Calculated properties

1. Ag$_{2}$InF$_{5}$ (space group #63): SOGGA (remark: doubtful: it includes the strain energy of another functional's geometry) formation energy -1.63 eV per atom
2. BaV$_{2}$OTe$_{2}$ (space group #123): r2SCAN+rVV10 formation energy -1.55 eV per atom
3. Ca$_{4}$BiS$_{2}$Cl (space group #139): PET-OMAD-S (machine-learned potential) formation energy -1.75 eV per atom
4. C$_{16}$H$_{14}$ClNO$_{3}$S (space group #1): r2SCAN+rVV10 formation energy -0.14 eV per atom
5. Hf3TiN4 (space group I4/mmm): DFT (r2SCAN) formation energy -1.89 eV per atom
6. ZrNiCuAl (space group #216): DFT (PBEsol) formation energy -0.52 eV per atom
7. Zr$_{5}$B$_{3}$ (space group #140): DFT (r2SCAN) formation energy -0.36 eV per atom
8. CoSnF$_{4}$ (space group #4): r2SCAN+U+rVV10 formation energy -2.37 eV per atom
9. ZrVC (space group #12): PET-OMAD-S (machine-learned potential) formation energy -0.56 eV per atom
10. K2OsO2Br4 (space group I4/mmm): r2SCAN+rVV10 formation energy -1.24 eV per atom
11. ordered Mg$_{0.125}$Cd$_{0.875}$S$_{0.125}$Se$_{0.875}$ (space group #156): r2SCAN+rVV10 formation energy -0.82 eV per atom
12. Ir2WTe6 (space group P-1): r2SCAN+rVV10 formation energy -0.20 eV per atom
13. SrCuMnGe$_{2}$ (space group #119): DFT-LDA formation energy -0.31 eV per atom
14. Sc$_{4}$AgS$_{2}$ (space group #63): DFT (r2SCAN) formation energy -1.30 eV per atom
15. AgCdInPo$_{3}$ (space group #8): r2SCAN+rVV10 formation energy -0.18 eV per atom
16. Rh$_{3}$InSnS$_{2}$ (space group #166), no spin: hybrid DFT (HSE06) formation energy -0.75 eV per atom
17. LaSc$_{2}$Pt$_{2}$ (space group #139): DFT (r2SCAN) formation energy -1.10 eV per atom
18. Cd$_{8}$Zn$_{3}$TcTe$_{12}$ (space group #1): r2SCAN+rVV10 formation energy -0.40 eV per atom
19. tungsten sulfoselenide (space group #187): r2SCAN+rVV10 formation energy -0.75 eV per atom
20. NaPb2PuO6 (space group R3): DFT (r2SCAN) formation energy -1.89 eV per atom
21. ordered Ba$_{0.5}$Sr$_{0.5}$Tl$_{2}$O$_{2}$ (space group #10): SevenNet-0+D3(BJ) (machine-learned potential) formation energy -1.49 eV per atom
22. Hf$_{4}$AsN$_{4}$Br$_{2}$ (space group #194): r2SCAN+D4 formation energy -1.77 eV per atom
23. Mg4Zn5Ga4Sn2O18F2 (space group I-4): DFT (r2SCAN) formation energy -2.20 eV per atom
24. rock-salt SnAs (space group Fm-3m): r2SCAN+rVV10 formation energy -0.09 eV per atom
25. Ba$_{3}$SrCaO(O$_{2}$)$_{4}$ (space group #129): DFT (r2SCAN) formation energy -2.20 eV per atom
26. cristobalite-like boron phosphate: RPBE formation energy -2.12 eV per atom
27. YIrO$_{4}$ (space group #29): DFT (r2SCAN) formation energy -2.08 eV per atom
28. Rb2CuF5 (space group P4/mmm): DFT (r2SCAN) (remark: not the ground state) formation energy -2.42 eV per atom
29. Co$_{3}$Pd (space group #44): WC (remark: doubtful: it includes the strain energy of another functional's geometry) formation energy 0.09 eV per atom
30. C14H12CdN6O6 (space group P21/c): r2SCAN+rVV10 formation energy -0.35 eV per atom
31. Fr2KCrH6 (space group Fm-3m): DFT (r2SCAN) formation energy -0.27 eV per atom
32. Sn$_{2}$GeSeTe$_{2}$ (space group #156): PET-MAD-S 1.6 (machine-learned potential) formation energy -0.23 eV per atom